DFT results

Task: estimate the diffusion Monte Carlo on cohesion (with LDA's fixed nodes) result for SiPN3 in Pmn21.
Answer: cohesive energy by diffusion Monte Carlo 5.286 eV per atom

Task: estimate the diffusion Monte Carlo on cohesion (with LDA's fixed nodes) result for Na₂TeI₆ in Fddd, no. 70.
Answer: cohesive energy by diffusion Monte Carlo 2.10 eV per atom

Q: What does diffusion Monte Carlo on cohesion (with LDA's fixed nodes) give for LiBaP in P6₃/mmc, no. 194?
A: The cohesive energy by diffusion Monte Carlo is 3.42 eV per atom.

Q: What does diffusion Monte Carlo on cohesion (with LDA's fixed nodes) give for SrCa₂(CO₃)₃ in P31c, no. 159?
A: The cohesive energy by diffusion Monte Carlo is 5.92 eV per atom.